Within r²SCAN+rVV10, the hexagonal MoS2(0001)/trigonal GaPO4(0001) interface is found to have a separation work of 0.30 J m⁻².

the cubic ZrMo2(110)/TiO2(100) [P42/mnm] interface was studied in r²SCAN+rVV10 (remark: this method failed a lab check: work of separation), where its separation work equals 2.70 J m⁻².

Within r²SCAN+rVV10, the hexagonal MoSe2(0001)/tetragonal InGaP2(112) [zincblende (110)] interface is found to have a separation work of 0.27 J m⁻², a shortest interfacial contact distance of 3.40 angstrom and a potential step due to the interface dipole of -0.07 eV.

Within r²SCAN+rVV10, the cubic HfB12(111)/hexagonal BeO(10-10) interface (remark: this method failed a lab check: work of separation) is found to have a separation work of 1.59 J m⁻².

Within r²SCAN+rVV10, Fm-3m TaN(100) on P21/c As2S3(010) (remark: this method failed a lab check: work of separation) is found to have a separation work of 1.38 J m⁻².

Within r²SCAN+rVV10, the CrB-type TaB(001)/cubic ZrC(100) interface is found to have a separation work of 2.97 J m⁻², a shortest interfacial contact distance of 1.53 angstrom and a V_CPD of -0.42 eV.

Ir(111) on ZnGa2O4(001) (spinel structure) was studied in r²SCAN+rVV10 (remark: this method failed a lab check: a work of adhesion's change between two substrates), where its ideal work of separation (W_sep) equals 1.28 J m⁻², its work of adhesion (capped at twice the metal surface energy) equals 1.28 J m⁻² and its wetting angle θ equals 124 deg.

Within r²SCAN+rVV10, P-4m2 Ga2AsP(100) [zincblende (110)] on Pnma P2O5(100) is found to have a separation work of 0.20 J m⁻², a shortest interfacial contact distance of 2.19 angstrom and a potential step due to the interface dipole of 0.35 eV.

Within r²SCAN+rVV10, the hexagonal ZnS(0001)A [4H polytype]/cubic Li2Te(111) interface is found to have a separation work of 0.608 J m⁻², a shortest interfacial contact distance of 2.23 angstrom and a potential step due to the interface dipole of 0.669 eV.

Fm-3m BaTe(100) on Fm-3m SrSe(100) was studied in r²SCAN+rVV10, where its separation work equals 0.353 J m⁻², its shortest interfacial contact distance equals 3.37 angstrom and its potential step due to the interface dipole equals 0.182 eV.

the cubic SrTiO3(100)/tetragonal BaO2(001) interface was studied in r²SCAN+rVV10, where its separation work equals 1.47 J m⁻², its shortest interfacial contact distance equals 2.05 angstrom and its potential step due to the interface dipole equals 0.897 eV.

Within r²SCAN+rVV10, the hexagonal Ti2GaC(0001)/cubic Cu3NbSe4(110) interface (remark: this method failed a lab check: work of separation) is found to have a separation work of 2.92 J m⁻².

the rhombohedral RbLaO2(10-11)/rhombohedral InSe(0001) interface was studied in r²SCAN+rVV10, where its separation work equals 0.204 J m⁻², its shortest interfacial contact distance equals 3.24 angstrom and its potential step due to the interface dipole equals -1.21 eV.

Within r²SCAN+rVV10, the tetragonal TlInSe2(100)/α-Mg3Sb2(10-11) interface is found to have a separation work of 0.40 J m⁻² and a shortest interfacial contact distance of 2.64 angstrom.

the orthorhombic Ba2ZnSb2(110)/rhombohedral Bi2Se3(0001) interface was studied in r²SCAN+rVV10, where its separation work equals 0.445 J m⁻², its shortest interfacial contact distance equals 3.20 angstrom and its potential step due to the interface dipole equals -2.02 eV.

P2/c ZnWO4(010) on Ibam Ba2ZnAs2(010), fit 2 was studied in r²SCAN+rVV10, where its separation work equals 1.12 J m⁻², its shortest interfacial contact distance equals 2.60 angstrom and its potential step due to the interface dipole equals 1.80 eV.